Computed values

r2SCAN+U predicts that the triclinic SnW3(PO4)6 (1-11) surface [P1] (O termination above O and O and, on the other side, 2 O termination above O) has a mean surface energy of 0.96 J/m², an empty surface states below conduction bottom of 0.29 eV and a mean tensile surface stress averaged over directions of 1.6 N/m.
DFT-r2SCAN gives the (10-11) surface of Au2NbVS4 [P-6m2] (ending in half a plane of S over S and V and, on the other side, ending in half a plane of S over Au, S and S) a mean surface energy of 1.04 J/m² and a mean tensile surface stress averaged over directions of -0.2 N/m.
DFT-r2SCAN gives a (0001)-oriented surface of hexagonal Y2RhSi3 (yttrium rhodium silicide) [P63/mmc] (Rh termination above 6 Si and, on the other side, 4 Y termination above Rh) a mean surface energy of 1.88 J/m² and a mean tensile surface stress averaged over directions of 1.2 N/m.
DFT-r2SCAN gives the tetragonal La-Ni-Sn compound LaNi2Sn2 (101) surface [I4/mmm] (La termination above Ni and, on the other side, Ni termination above Sn) a mean surface energy of 1.15 J/m² and a mean tensile surface stress averaged over directions of 0.3 N/m.
DFT-r2SCAN gives the (010) surface of YCo2Si [Cmcm] (ending in Si over 2 Co and, on the other side, ending in Y over Co) a mean surface energy of 1.88 J/m² and a mean tensile surface stress averaged over directions of 0.7 N/m.
DFT-r2SCAN predicts that a (010)-oriented surface of orthorhombic Ca2ZnSi3 (calcium zinc silicide) [Fmmm] (2 Ca termination above ZnSi3 and, on the other side, ZnSi3 termination above 2 Ca) has a mean surface energy of 1.10 J/m² and a mean tensile surface stress averaged over directions of 0.6 N/m.
DFT-r2SCAN gives the (111) surface of CsNa2Si17 [Fd-3m] (ending in Na over CsSi6 and, on the other side, ending in CsSi6 over 3 Si) a mean surface energy of 0.84 J/m² and a mean tensile surface stress averaged over directions of -1.0 N/m.
DFT-r2SCAN gives the Pu2C3-type La2C3 (110) surface (2 C termination above C and, on the other side, C termination above La) a mean surface energy of 0.82 J/m² and a mean tensile surface stress averaged over directions of -0.4 N/m.
r2SCAN+rVV10 predicts that a (101)-oriented surface of tetragonal ZnIn2SnAs4 (zinc indium tin arsenide) [I-42m] (a half-occupied layer of Zn termination above As) has a mean surface energy of 0.90 J/m², a filled surface states above valence top of 0.40 eV and a mean tensile surface stress averaged over directions of 0.2 N/m.
DFT-r2SCAN predicts that the (001) surface of MgZn3S4 [Pm] (ending in ZnS over ZnS and ZnS and, on the other side, ending in MgS over ZnS) has a mean surface energy of 0.56 J/m², a filled surface states above valence top of 0.18 eV and a mean tensile surface stress averaged over directions of 0.1 N/m.
DFT-r2SCAN predicts that the cubic Mn-Co compound MnCo (100) surface [Pm-3m] (Mn termination above Co and, on the other side, Co termination above Mn) has a mean surface energy of 2.32 J/m² and a mean tensile surface stress averaged over directions of 1.6 N/m.
DFT-r2SCAN gives the hexagonal Tb-Rh-In compound TbRhIn (11-21) surface [P-62m] (2 Rh termination above 2 Tb and, on the other side, RhIn termination above Tb) a mean surface energy of 1.16 J/m² and a mean tensile surface stress averaged over directions of 1.2 N/m.
DFT-r2SCAN gives the tetragonal Ca-Ag compound CaAg4 (101) surface [I4/m] (Ca termination above Ag and, on the other side, Ag termination above Ag and Ag) a mean surface energy of 0.90 J/m² and a mean tensile surface stress averaged over directions of 1.4 N/m.
DFT-r2SCAN gives the (0001) surface of NdMgPt [P-62m] (ending in Nd3Pt over Mg3Pt2 and, on the other side, ending in Mg3Pt2 over Nd3Pt) a mean surface energy of 1.13 J/m² and a mean tensile surface stress averaged over directions of 1.0 N/m.
DFT-r2SCAN gives the orthorhombic Ba-Ag-In compound BaAg2In5 (011) surface [Immm] (Ba termination above In and, on the other side, In termination above Ag) a mean surface energy of 0.73 J/m² and a mean tensile surface stress averaged over directions of 0.9 N/m.
DFT-r2SCAN predicts that the half-Heusler YNiSb (100) surface (Ni termination above YSb and, on the other side, YSb termination above Ni) has a mean surface energy of 1.31 J/m² and a mean tensile surface stress averaged over directions of 0.2 N/m.
DFT-r2SCAN predicts that a (100)-oriented surface of tetragonal Y2IrAgC (yttrium iridium silver carbide) [P4/mmm] (YIrC termination above YAg and, on the other side, YAg termination above YIrC) has a mean surface energy of 1.18 J/m² and a mean tensile surface stress averaged over directions of 1.9 N/m.
DFT-r2SCAN gives the tetragonal ordered AlAs0.5P0.5 (100) surface [P-4m2] (AlP termination above AlAs and, on the other side, AlAs termination above AlP) a mean surface energy of 0.93 J/m², an empty surface states below conduction bottom of 0.26 eV and a mean tensile surface stress averaged over directions of 0.6 N/m.
DFT-r2SCAN gives a (0001)-oriented surface of trigonal NiPt2O6 (nickel platinum oxide) [P-31m] (3 O termination above 2 Pt and, on the other side, Ni termination above 3 O) a mean surface energy of 0.74 J/m² and a mean tensile surface stress averaged over directions of -1.2 N/m.
DFT-r2SCAN predicts that the cubic Li-Pt-In compound Li2PtIn (111) surface [F-43m] (a half-occupied layer of Li termination above In and, on the other side, a half-occupied layer of Li termination above Li and Pt) has a mean surface energy of 0.94 J/m² and a mean tensile surface stress averaged over directions of 1.0 N/m.
DFT-r2SCAN gives a (110)-oriented surface of tetragonal Ta4Rh5Sb5 (tantalum rhodium antimonide) [I-4] (a half-occupied layer of Sb termination above Rh) a mean surface energy of 1.60 J/m² and a mean tensile surface stress averaged over directions of 1.6 N/m.
DFT-r2SCAN gives a (110)-oriented surface of monoclinic La3Fe2O10 (lanthanum iron oxide) [C2/m] (O termination above Fe, O and La and, on the other side, O termination above O) a mean surface energy of 0.78 J/m² and a mean tensile surface stress averaged over directions of 1.0 N/m.
DFT-r2SCAN gives the cubic Hf-Ni-Ir-Al compound HfNiIrAl (111) surface [F-43m] (a half-occupied layer of Ni termination above Hf and, on the other side, a half-occupied layer of Ni termination above Al) a mean surface energy of 2.06 J/m² and a mean tensile surface stress averaged over directions of 2.6 N/m.
r2SCAN+rVV10 predicts that the trigonal V2MoSe2S4 (0001) surface [P3m1] (S termination above V, S and Se) has a mean surface energy of 0.18 J/m², a cleavage energy of 22.5 meV/Å² and a mean tensile surface stress averaged over directions of 0.0 N/m.